DFT results

| formula | space group | method | energy spacing of the two uppermost valence bands [eV] |
|---|---|---|---|
| KAuBr4 | P21/c | r2SCAN+rVV10 | 0.06 |
| hexagonal BiK₄Na₂Sb | P6̄m2, no. 187 | r2SCAN+rVV10 | 0.00 |
| monoclinic AuPSSe₂Tl | C2/m, no. 12 | r2SCAN+rVV10 | 0.48 |
| triclinic strontium iodate | P1̄, no. 2 | r2SCAN | 0.02 |
| triclinic C₁₀H₁₂I₂N₂ | P1̄, no. 2 | r2SCAN+rVV10 | 0.01 |
| monoclinic PRuSe | P2₁/c, no. 14 | r2SCAN | 0.67 |
| monoclinic Ba₂F₆OTi | Cc, no. 9 | r2SCAN | 0.03 |
| monoclinic ordered SiSe₁.₅S₀.₅ | Cm, no. 8 | r2SCAN+rVV10 | 0.67 |